| Crystal | Symmetry | Case | Theory | Remark | Result |
|---|---|---|---|---|---|
| Ni₃RuGe₂ (nickel ruthenium germanide) | Pmc2₁, orthorhombic | - | r²SCAN | - | spectral reflectance R(λ) at 450 nm 50 %; spectral reflectance R(λ) at 550 nm 52 %; spectral reflectance R(λ) at 633 nm 54 %; spectral reflectance R(λ) at 650 nm 54 % |
| LaBiRu₂O₆ (lanthanum bismuth ruthenium oxide) | Imm2, orthorhombic | neutral missing Ru atom, 30-atom supercell | HSE | - | total magnetization of the cell 8 μ_B; maximum site-projected spin moment 1.187 μ_B |
| intermetallic MoRh₆Sn | P4/mmm, tetragonal | - | SevenNet-0 (machine-learned potential) | - | wavenumber of the lowest-lying optical phonon at the Brillouin zone centre (negative if imaginary) 71.17 cm-1 |
| ScCr₃As₃ (scandium chromium arsenide) | P3m1, trigonal | - | r2SCAN+rVV10 | - | formation energy -0.64 eV per atom |
| WOF₃ | P2₁2₁2₁, orthorhombic | - | r2SCAN+U and HSE06 | - | frequency of the strongest IR mode 746 cm-1; I_IR of the strongest band 634 km/mol; infrared intensity sum 2876 km/mol; highest polar LO phonon frequency 927 cm-1 |
| PbMgNpO6 | P-31c | - | r²SCAN | - | electric field gradient V_zz at Pb 1.06 ×10²¹ V/m²; asymmetry parameter of the electric field gradient at Pb 0.00; electric field gradient V_zz at Mg 0.32 ×10²¹ V/m²; asymmetry parameter of the electric field gradient at Mg 0.00; size of the Mg NMR quadrupolar coupling C_Q 1.54 MHz; highest-frequency Mg NQR line 0.462 MHz |
| C₉H₉N₅O₃ | Cc, monoclinic | - | r2SCAN+rVV10 | - | density-of-states mass of conduction electrons 14 mₑ; effective density of states in the conduction band at 300 K 1.4e+21 cm⁻³; energy separation between the two lowest conduction bands 0.00 eV; hole effective mass m_p* 9.0 mₑ; density-of-states mass m_d* for holes 10 mₑ; effective DOS N_v (T = 300 K) 8.2e+20 cm⁻³ |
| VWB₂ (vanadium tungsten boride) | Amm2, orthorhombic | - | r²SCAN | - | volume-specific absorption cross-section σ_abs/V of a small sphere in H₂O (400–700 nm) 15 μm²/μm³; volume-specific absorption cross-section σ_abs/V of a small sphere in H₂O (700–1350 nm) 5.1 μm²/μm³ |
| C₃H₉ClSn | P2₁/m, monoclinic | under 1 GPa pressure | HSE06+BSE | - | binding energy E_b of the lowest-energy direct exciton 1.444 eV; lowest bright exciton energy 4.758 eV; BSE refractive index at 589 nm 1.812 |
| Cu2SbAsS8 | C2 | - | r2SCAN+D3(BJ) | - | volumetric mass density 3.237 g cm⁻³; average nearest-neighbor distance 2.211 angstrom; lattice parameter along the a axis 12.37 angstrom; lattice parameter b 8.638 angstrom; c-axis length 5.693 angstrom; conventional unit cell angle β 101.9 degrees |
| GaN–B₀.₉Sc₀.₁O₁.₅ interface | - | - | r2SCAN with hybrid band edges | a learned potential made the glass | VBO (semiconductor − the insulator) 2.21 eV |
| NbSI | F4̄3m, cubic | - | r2SCAN+rVV10 | - | cohesive energy 4.79 eV per atom; volumetric mass density 5.47 g cm⁻³; spin-orbit-corrected formation energy per atom -1.020 eV per atom |